First-principles data

According to HSE06, BaCa2Y (space group P4/mmm) has a unit cell volume of 180.3 Å³ and a number of formula units Z of 1. According to HSE06, AuCu (space group C2/m) has a unit cell volume of 59.20 Å³, a number of formula units Z of 2 and a volume per atom of 14.80 Å³. According to r2SCAN, Ti2PdPtCu2Ga2 (space group P-4m2) has a unit cell volume of 113.8 Å³ and a number of atoms in the cell of 8. At the PET-MAD-S 1.6 (machine-learned potential) level, MgZnO2 (space group C2/m) shows a unit cell volume of 229.0 Å³ and a number of formula units Z of 6. At the r2SCAN+rVV10 level, SrBiO2I (space group Cmcm) shows a unit cell volume of 454.0 Å³ and a number of formula units Z of 4. According to r2SCAN, BaPtGe (space group P213) has a unit cell volume of 313.2 Å³ and a number of atoms in the cell of 12. At the r2SCAN+rVV10 level, C14H20N2NaO2P (space group Cc) shows a unit cell volume of 1517 Å³, a number of formula units Z of 4 and a volume per atom of 9.480 Å³. At the LC-ωPBE level, In3GaAs4 (space group P-4m2) shows a unit cell volume of 203.7 Å³ and a number of formula units Z of 1. At the PET-OMAD-S (machine-learned potential) level, SiIn (space group I-4m2) shows a unit cell volume (4 atoms) of 83.00 Å³. At the PBEsol level, Al4AsSb3 (space group P-4m2) shows a unit cell volume of 221.1 Å³ and a number of formula units Z of 1. At the SevenNet-0 (machine-learned potential) level, Cr3In (space group Pm-3n) shows a unit cell volume of 111.7 Å³, a number of formula units Z of 2 and a volume per atom of 13.96 Å³. At the PBE level, InGaAl2P3N (space group Pm) shows a unit cell volume (Z = 1) of 155.5 Å³. According to LDA, Sr2(VO)3(SeO3)5 (space group Pnma) has a unit cell volume (112 atoms) of 1493 Å³. At the MACE-MPA-0 (machine-learned potential) level, K2MgSiS4 (space group I-42m) shows a unit cell volume (16 atoms) of 388.0 Å³ and a volume per atom of 24.25 Å³. According to MACE-MPA-0+D3(BJ) (machine-learned potential), InGa4P3As2 (space group R3m) has a unit cell volume (hexagonal axes, 30 atoms) of 671.0 Å³. At the r2SCAN level, Ag2AlGaS4 (space group C2/m) shows a unit cell volume of 319.5 Å³ and a number of atoms in the cell of 16. At the r2SCAN level, GeO2 (space group I4/m) shows a unit cell volume of 273.7 Å³ and a number of atoms in the cell of 24. At the LDA level, B2 ScAg (space group Pm-3m) shows a unit cell volume of 37.36 Å³, a number of atoms in the cell of 2 and a volume per atom of 18.68 Å³. At the PBEsol level, InScS2 (space group P2) shows a unit cell volume of 173.1 Å³, a number of formula units Z of 2 and a volume per atom of 21.64 Å³. At the r2SCAN level, Ta3TiC2Si2 (space group P3m1) shows a unit cell volume of 107.9 Å³ and a number of atoms in the cell of 8. At the MACE-MPA-0 (machine-learned potential) level, Ti2MoRh (space group Fm-3m) shows a unit cell volume (Z = 4) of 241.0 Å³ and a volume per atom of 15.06 Å³. According to SevenNet-0 (machine-learned potential), Sr3HfRuO7 (space group I4mm) has a unit cell volume of 344.4 Å³, a number of formula units Z of 2 and a volume per atom of 14.35 Å³. At the r2SCAN level, Fe3Ni (space group P4/mmm) shows a unit cell volume of 46.36 Å³, a number of atoms in the cell of 4 and a volume per atom of 11.59 Å³. According to r2SCAN+rVV10, K5Pb2S5 (space group C2/m) has a unit cell volume of 733.7 Å³ and a number of atoms in the cell of 24.